{"formula": "Ba3Te2S", "sg": "P-3m1", "case": "at T = 600 K", "xc": "r²SCAN+rVV10", "lattice thermal conductivity κL in the a direction [W/(m·K)]": 1.5, "κL along b [W/(m·K)]": 1.5, "c-axis lattice thermal conductivity [W/(m·K)]": 1.8}
{"formula": "Ag2MnCr2S6", "sg": "C2/m", "case": "at T = 300 K", "xc": "r²SCAN", "lattice thermal conductivity κL in the a direction [W/(m·K)]": 6.9, "κL along b [W/(m·K)]": 6.8, "c-axis lattice thermal conductivity [W/(m·K)]": 4.5}
{"formula": "Mn3O2F4", "sg": "P4_2/mnm", "case": "at T = 600 K", "xc": "r²SCAN+U", "κL [W/(m·K)]": 4.1, "κ_lat without phonon-isotope scattering [W/(m·K)]": 4.1, "κ_lat (grain size 100 nm) [W/(m·K)]": 3.5, "phonon thermal diffusivity [mm²/s]": 1.2, "volumetric heat capacity at constant volume [MJ/(m³ K)]": 3.31, "heat-capacity-weighted anharmonic linewidth-to-frequency ratio in percent": 4.7}
{"formula": "NaAuO2", "sg": "Cmcm", "case": "at T = 300 K", "xc": "r²SCAN", "κL [W/(m·K)]": 5.9, "κ_lat without phonon-isotope scattering [W/(m·K)]": 5.9, "κ_lat (grain size 100 nm) [W/(m·K)]": 5.0, "phonon thermal diffusivity [mm²/s]": 2.6, "volumetric heat capacity at constant volume [MJ/(m³ K)]": 2.30, "heat-capacity-weighted anharmonic linewidth-to-frequency ratio in percent": 4.9}
{"formula": "2H-CuInO2", "sg": "P6_3/mmc", "case": "at T = 300 K", "xc": "r²SCAN", "κL [W/(m·K)]": 31, "κ_lat without phonon-isotope scattering [W/(m·K)]": 31, "κ_lat (grain size 100 nm) [W/(m·K)]": 13, "phonon thermal diffusivity [mm²/s]": 13, "volumetric heat capacity at constant volume [MJ/(m³ K)]": 2.44, "heat-capacity-weighted anharmonic linewidth-to-frequency ratio in percent": 1.1}
{"formula": "2H-AgCoO2", "sg": "P6_3/mmc", "case": "at T = 300 K", "xc": "r²SCAN+U", "κL [W/(m·K)]": 81, "κ_lat without phonon-isotope scattering [W/(m·K)]": 82, "κ_lat (grain size 100 nm) [W/(m·K)]": 42, "phonon thermal diffusivity [mm²/s]": 29, "volumetric heat capacity at constant volume [MJ/(m³ K)]": 2.78, "heat-capacity-weighted anharmonic linewidth-to-frequency ratio in percent": 0.40}
{"formula": "P2TeO7", "sg": "P-1", "case": "at T = 300 K", "xc": "r²SCAN+rVV10", "lattice thermal conductivity κL in the a direction [W/(m·K)]": 2.4, "κL along b [W/(m·K)]": 2.6, "c-axis lattice thermal conductivity [W/(m·K)]": 1.8}
{"formula": "ZnPtTeO6", "sg": "P4_2nm", "case": "at T = 300 K", "xc": "r²SCAN", "lattice thermal conductivity κL in the a direction [W/(m·K)]": 16, "κL along b [W/(m·K)]": 16, "c-axis lattice thermal conductivity [W/(m·K)]": 20}
{"formula": "Ba2Pd(AsO4)2", "sg": "C2/m", "case": "at T = 600 K", "xc": "r²SCAN", "lattice thermal conductivity κL in the a direction [W/(m·K)]": 1.3, "κL along b [W/(m·K)]": 1.7, "c-axis lattice thermal conductivity [W/(m·K)]": 1.2}
{"formula": "MgCdTe2", "sg": "Pmc2_1", "case": "at T = 300 K", "xc": "r²SCAN+rVV10", "lattice thermal conductivity κL in the a direction [W/(m·K)]": 4.6, "κL along b [W/(m·K)]": 3.8, "c-axis lattice thermal conductivity [W/(m·K)]": 3.9}
{"formula": "alpha-NaFeO2-type KBiS2", "case": "at T = 300 K", "xc": "r²SCAN+rVV10", "κL [W/(m·K)]": 2.1, "κ_lat without phonon-isotope scattering [W/(m·K)]": 2.1, "κ_lat (grain size 100 nm) [W/(m·K)]": 1.7, "phonon thermal diffusivity [mm²/s]": 1.4, "volumetric heat capacity at constant volume [MJ/(m³ K)]": 1.47, "heat-capacity-weighted anharmonic linewidth-to-frequency ratio in percent": 5.8}
{"formula": "BiAlO3", "sg": "Pcca", "case": "at T = 600 K", "xc": "r²SCAN", "lattice thermal conductivity κL in the a direction [W/(m·K)]": 3.3, "κL along b [W/(m·K)]": 2.4, "c-axis lattice thermal conductivity [W/(m·K)]": 1.5}
{"formula": "BaSrTe2", "sg": "R-3m", "case": "at T = 300 K", "xc": "r²SCAN+rVV10", "κL [W/(m·K)]": 7.1, "κ_lat without phonon-isotope scattering [W/(m·K)]": 7.3, "κ_lat (grain size 100 nm) [W/(m·K)]": 5.1, "phonon thermal diffusivity [mm²/s]": 7.0, "volumetric heat capacity at constant volume [MJ/(m³ K)]": 1.02, "heat-capacity-weighted anharmonic linewidth-to-frequency ratio in percent": 0.87}
{"formula": "Y4N2Se2S", "sg": "C2/m", "case": "at T = 600 K", "xc": "r²SCAN", "κL [W/(m·K)]": 3.1, "κ_lat without phonon-isotope scattering [W/(m·K)]": 3.1, "κ_lat (grain size 100 nm) [W/(m·K)]": 2.3, "phonon thermal diffusivity [mm²/s]": 1.7, "volumetric heat capacity at constant volume [MJ/(m³ K)]": 1.79, "heat-capacity-weighted anharmonic linewidth-to-frequency ratio in percent": 2.5}
{"formula": "Sr2RhRuO6", "sg": "R-3", "case": "at T = 300 K", "xc": "r²SCAN", "κL [W/(m·K)]": 2.1, "κ_lat without phonon-isotope scattering [W/(m·K)]": 2.1, "κ_lat (grain size 100 nm) [W/(m·K)]": 2.0, "phonon thermal diffusivity [mm²/s]": 0.75, "volumetric heat capacity at constant volume [MJ/(m³ K)]": 2.77, "heat-capacity-weighted anharmonic linewidth-to-frequency ratio in percent": 4.8}
{"formula": "Sc2Ti2O7", "sg": "C2/m", "case": "at T = 300 K", "xc": "r²SCAN", "lattice thermal conductivity κL in the a direction [W/(m·K)]": 7.7, "κL along b [W/(m·K)]": 6.4, "c-axis lattice thermal conductivity [W/(m·K)]": 6.5}